Calculated properties

Task: estimate the PBEsol, with HSE06's band energies result for CdBeS2 in I-42d, #122 (carriers: electrons).
Answer: acoustic phonons' share of the electrons' resistance, to the nearest 5% 0.00 % and electrons' density-of-states mass on HSE06's bands 0.28 mₑ

Task: estimate the PBEsol, with HSE06's band energies result for Si2BP in I-42d, #122.
Answer: acoustic phonons' share of the electrons' resistance, to the nearest 5% 20 %, momentum relaxation time of electrons 180 fs, electron mobility from full matrix elements, along the best axis 1500 cm²/(V s), size of the Seebeck coefficient with 10¹⁸ electrons per cm³, by that model 380 μV/K, electrons' density-of-states mass on HSE06's bands 0.59 mₑ and electron mobility in the basal plane, where the crystal is tetragonal, trigonal or hexagonal 1500 cm²/(V s)